First-principles data

Crystal; Space group; System; Theory; Remark; Result
Ag2SiSe3; No. 36; Si-site Pd (Pd(Si)); r2SCAN+rVV10, against HSE06's band edges; -; "donor ionization energy 1.45 eV; acceptor ionization energy ΔE_A from the valence band edge 0.47 eV; trap depth of the deepest defect level, relative to the nearest band edge 0.47 eV; photon energy ħω_max at the maximum of the defect emission band 0.74 eV; classical capture barrier 0.49 eV"
RbLiZnO2; No. 156; at the lattice parameters of KLiZnO2; LDA; -; computed direct gap E_g,dir 1.967 eV
Sr3Au2Al7; No. 166; -; r2SCAN; -; "average Bader charge of Sr 1.27 e; average Bader charge of Au -2.23 e; average Bader charge of Al 0.09 e"
Ti3WNi2; No. 123; -; r2SCAN; -; "D_calc 8.627 g/cm3; average distance from each atom to its closest neighbor 2.631 angstrom; a-axis lattice constant 3.109 angstrom; unit-cell parameter c 8.857 angstrom; average of the 14 shortest interatomic distances from the Ni site 2.806 angstrom"
Hf2Ru5GeB2; No. 127; -; r2SCAN; -; "Hf 5d orbital occupancy per atom 2.8; occupied Hf 5d band center relative to the Fermi level -2.84 eV; Ru 4d orbital occupancy per atom 7.3; occupied Ru 4d band center relative to the Fermi level -2.67 eV; Ge 4s orbital occupancy per atom 1.2; occupied Ge 4s band center relative to the Fermi level -9.70 eV"
KCuPO4; No. 61; -; r2SCAN; -; "hole effective mass along the a axis 10 m_e; hole effective mass along b 10 m_e"
Ba3Ir(CN)3; P63/m; -; r2SCAN; -; "elastic tensor component C11 92.2 GPa; elastic tensor component C12 54.5 GPa; elastic tensor component C13 22.0 GPa; elastic tensor component C33 116 GPa; elastic tensor component C44 16.0 GPa"
Rb3BiNp2Se6; No. 12; -; r2SCAN+rVV10; -; "electron DOS effective mass 4.4 m_e; N_C (300 K) 2.3e+20 cm⁻³; energy separation to the next conduction band of the same spin 0.00 eV; energy offset to the CBM of the other spin channel 0.41 eV; effective mass of a hole (m*_h) 4.6 m_e; valence band DOS mass 3.1 m_e"
Tl3VSe4; No. 217; (100) slab, terminated by 2 Se, with Tl3V beneath, from the bulk band edges; r2SCAN+rVV10; -; surface EA 4.49 eV
WCl3Br; No. 12; -; rev-vdW-DF2; -; volume per atom 24.2 A^3/atom
HgZn2Te3; Cc; Zn vacancy, site 4a at 0.0 0.25 0.5; HSE06; further charges may be stable; "ε(-/2+) − E_v 0.07 eV; E_c − ε(-/2+) 1.37 eV; ε(2-/-) − E_v 0.11 eV; E_c − ε(2-/-) 1.33 eV"
Ca3Ni3Al; Cmcm; -; r2SCAN; -; "aluminum electric field gradient (V_zz) 3.29 ×10²¹ V/m²; asymmetry parameter of the electric field gradient at Al 0.57; abs(C_Q) for Al 11.6 MHz; position of the highest-frequency peak in the aluminum NQR spectrum 3.31 MHz"